Computed values

At the r²SCAN+rVV10 level, I2MnPbTe (P3m1, no. 156) shows an electron effective mass m* of 0.83 m_e.
According to PBE+D3, zinc-blende AlAs (F-43m) (+1.6% biaxial strain in the (111) plane, other dimensions held) has an electron effective mass m* of 0.33 m_e. Measurements on unstrained AlAs (F-43m) find an electron mass of 0.71 m_e (density-of-states, X minimum).